DFT results

[r2SCAN meta-GGA] SrGe2O5 (C2/c): electron effective mass = 0.36 m_e
[r2SCAN meta-GGA] Sr2MgRh4P3 (P-4m2): reflectance (450 nm) = 47 %, reflectance (550 nm) = 54 %, reflectance (633 nm) = 51 %, reflectance (650 nm) = 52 %
[PBEsol+DMFT] Cr1 S4 Se2 W2 (#156): largest lasting moment of a d shell in the paramagnet = 0.087 μB, largest instantaneous moment of a d shell = 2.019 μB
[r2SCAN meta-GGA] Pd9 Sc2 Sr1 (#166): interband ε2 (0.5 eV) = 58, interband ε2 (0.75 eV) = 42, interband ε2 (1 eV) = 43, interband ε2 (1.25 eV) = 38, interband ε2 (1.5 eV) = 34, interband ε2 (2 eV) = 19
[r2SCAN+rVV10] Immm Nb3B4(001) on Fm-3m YSe(100): work of separation = 1.97 J/m², shortest distance across = 2.65 Å, contact potential = 1.40 eV
[HSE06 + SOC] F7 H1 K2 Ti1 (#11), hole carriers (remark: The holes are so heavy that they may hop rather than move in bands, which the calculation assumes): highest power factor over relaxation time (300 K) = 8.0 ×10¹⁰ W/(m K² s), highest power factor over relaxation time (600 K) = 6.1 ×10¹⁰ W/(m K² s), highest power factor over relaxation time (900 K) = 4.8 ×10¹⁰ W/(m K² s)
[r2SCAN+U] Ba3U2PuO9 (C2/m): volume = 17.5 Å³/atom
[HSE06 hybrid DFT] 4H-SiC (P63mc), P on Si's site next to Ti on Si's site (remark: shallow levels aren't counted): highest stable charge = 1 e, lowest stable charge = 0 e
[r2SCAN meta-GGA] RhPd5In2 (Pbam): electrons per atom (filled shells, Rh 4d) = 8.4, band centre from the Fermi level (filled shells, Rh 4d) = -1.89 eV, electrons per atom (filled shells, Pd 4d) = 9.3, band centre from the Fermi level (filled shells, Pd 4d) = -2.66 eV, electrons per atom (filled shells, In 5s) = 1.1, band centre from the Fermi level (filled shells, In 5s) = -6.16 eV
[r2SCAN+U+rVV10] Br6 Cs1 V1 Y1 (#149): nearest neighbours (V–Br) = 2.66 Å, nearest neighbours (Y–Br) = 2.79 Å, nearest neighbours (Cs–Br) = 3.56 Å
[r2SCAN meta-GGA] Ta2MnCo9 (P4/mmm): interband ε2 (0.5 eV) = 57, interband ε2 (0.75 eV) = 46, interband ε2 (1 eV) = 49, interband ε2 (1.25 eV) = 50, interband ε2 (1.5 eV) = 34, interband ε2 (2 eV) = 32
[r2SCAN meta-GGA] Sr3Pd4Al7 (C2/m): elastic constant (C11) = 112 GPa, elastic constant (C12) = 44.2 GPa, elastic constant (C13) = 35.6 GPa, elastic constant (C22) = 156 GPa, elastic constant (C23) = 35.3 GPa, elastic constant (C33) = 89.8 GPa
[r2SCAN meta-GGA] LaRhIrAl5 (Imm2): volume = 18.4 Å³/atom
[r2SCAN meta-GGA] Cu1 Pb1 S3 Y1 (#62): isochoric specific heat at 298 K = 0.308 J/(g K)
[r2SCAN meta-GGA] Ga1 Ni3 Pt4 (#139): log moment slope with log volume = 0.87, hydrostatic bulk modulus = 227 GPa
[r2SCAN+U] hexagonal lutetium manganite (#185): mean Bader basin volume (Lu) = 11.4 Å³, mean Bader basin volume (Mn) = 9.1 Å³, mean Bader basin volume (O) = 13.1 Å³
[r2SCAN meta-GGA] Ga4 Mg1 Rh1 (#51): states at the Fermi level = 0.21 per eV per atom
[HSE06 + SOC] Sr2Cu2ZnO2S2 (I4/mmm), electrons: Seebeck coefficient at 600 K (doping 1e+18 per cm³) = -401 μV/K, Seebeck coefficient at 600 K (doping 1e+19 per cm³) = -211 μV/K, Seebeck coefficient at 600 K (doping 1e+20 per cm³) = -70 μV/K
[r2SCAN+rVV10] As4 Ca3 (#43): distance to the next valence band = 0.07 eV
[diffusion Monte Carlo on cohesion (with LDA's fixed nodes, against r2SCAN+rVV10)] tetragonal BaC2 (I4/mmm): correction by diffusion Monte Carlo to the cohesive energy = -0.11 eV per atom
[rigid-ion Morse (force field)] Ba2 O8 Sn3 (#12), -1.5% isotropic strain within the (001) plane: lowest optical phonon at the zone centre (negative if imaginary) = 80.78 cm⁻¹
[r2SCAN meta-GGA] Tl–GaSb(110) interface: interface energy = 0.50 J/m²
[HSE03] SeS2 (selenium disulfide) (#1), selenium-site antimony (site 1 of 2), 1-in-12 replacement: calculated widest gap near the Fermi level = 1.195 eV, calculated gap between filled and empty levels = 1.195 eV, net spin moment of the cell = 1 μB, largest spin moment on one atom = 0.331 μB
[r2SCANh] Magnéli phase tetravanadium heptoxide: magnetic moment = 0.55 μB/atom